Simulation summary

At the r2SCAN+rVV10 level, MgAl2TeSe3 in #1 shows an electron effective mass for density of states calculations of 0.40 m0, an effective DOS Nc (T = 300 K) of 6.3e+18 cm⁻³, an energy separation to the next conduction band of 0.30 eV, a hole eff. mass of 1.3 m0, a valence-band density-of-states effective mass of 2.0 m0 and a hole effective density of states (Nv) at room temperature of 7.2e+19 cm⁻³.
According to DFT (r2SCAN), Na2CuRhF8 in P-1 has an electron effective mass for density of states calculations of 33 m0, an effective DOS Nc (T = 300 K) of 4.7e+21 cm⁻³, a splitting between the lowest CB and the next like-spin CB of 1.58 eV, a hole eff. mass of 50 m0, a valence-band density-of-states effective mass of 23 m0 and a hole effective density of states (Nv) at room temperature of 2.7e+21 cm⁻³.